Computed values

Task: estimate the hybrid DFT (HSE06) result for monoclinic Y2SnTe4 (yttrium tin telluride) (C2/m).
Answer: calculated band gap 0.87 eV

Q: What does hybrid DFT (HSE06) give for YbBeF4 (P21/c)?
A: The calculated band gap is 3.17 eV.